Simulation summary

compound	symmetry	case	method	remark	surface energy [J/m2]
intermetallic Ta3Ni7	P-1	(-111) slab, spin polarization neglected	r²SCAN	-	2.8
hafnium zirconium nitride (Hf2ZrN4)	Pnma	(302) slab	r2SCAN+rVV10	-	2.2
Pb2GaNbO6	R3	(02-21) surface	r²SCAN	-	0.9
stranskiite (CuZn2(AsO4)2)	-	(011) slab, top layer Zn, then O	r²SCAN	-	0.6
hafnium indium sulfide (Hf6In2S)	Fm-3m	(111) slab, t_film = 5.3 Å	r2SCAN+D3(BJ)	-	2.2
YCu6Ge2	P4/mmm	(001) surface	r²SCAN	-	1.3
HZO	P21	(11-1) slab	r²SCAN	-	1.4
zinc beryllium sulfide (ZnBe2S3)	Fdd2	(010) slab, top layer ZnBeS2, then S	r²SCAN	-	0.6
orthorhombic heptachromium tricarbide	-	(100) slab, spin polarization neglected	GGA-PBEsol	-	3.3
zirconium oxide (Zr3O)	P6322	(11-20) slab, t_film = 11.2 Å	HSE	doubtful: it includes the strain energy of another functional's geometry	2.4
intermetallic In2PbSnBi2	P-6m2	(10-10) slab	r²SCAN	-	0.3
potassium ditungstate	P21/c	(010) slab, t_film = 20.6 Å	r²SCAN	-	0.2
GaAlAsP	R3m	(01-18) slab	r²SCAN	-	0.9
In2SiTe	I-42d	(211) slab	r²SCAN	-	0.6
palladium boride (Pd13B2)	P-1	(110) slab	RPBE	-	1.2
Er2Ni2Sn	P4/mbm	(211) surface, no spin	r²SCAN	-	1.3
Zr6O	P-31m	(11-21) surface	r²SCAN	-	1.8
Sb2OSe2	P4/nmm	(112) slab	r2SCAN+rVV10	perhaps lowered by a distortion	0.3
SnP2Se3S3	R3	(0001) slab	r2SCAN+rVV10	-	0.1
vanadium aluminum carbide	R3m	(11-20) slab, t_film = 5.8 Å	PET-MAD-S 1.6 (machine-learned potential)	-	3.0
normal spinel magnesium indium sulfide	-	(100) slab	r²SCAN	-	0.5
ScAsTe	Pnma	(010) slab, t_film = 7.8 Å	MACE-MPA-0 (machine-learned potential)	-	0.7
InGa3Sb4	P-43m	(210) surface	r2SCAN+rVV10	-	0.8
EuIn16Ga18GeAs36	Pm	(010) slab	r2SCAN+rVV10	-	0.7
cobalt cadmium nitride (Co3CdN)	Pm-3m	(111) slab	r²SCAN	-	1.5
intermetallic CoGaAl2	Cmcm	(011) slab	r²SCAN	-	1.3
InSe2	C2/m	(001) surface, ending in Se over In	r2SCAN+rVV10	-	0.1
TlNbI3Br3	R3	(11-23) slab	r2SCAN+rVV10	-	0.2
PbRuTeO6	P312	(11-20) surface, 10.5 Å film	MACE-MPA-0 (machine-learned potential)	-	0.5
Sc2Mn3Fe	Cmcm	(112) surface	r²SCAN	-	1.8
intermetallic Y2Ni2Sn	P4/mbm	(100) slab, t_film = 10.9 Å	SevenNet-l3i5 (machine-learned potential)	-	1.0
intermetallic AcCoNi2	R-3m	(10-14) slab	GGA-PBEsol	-	1.4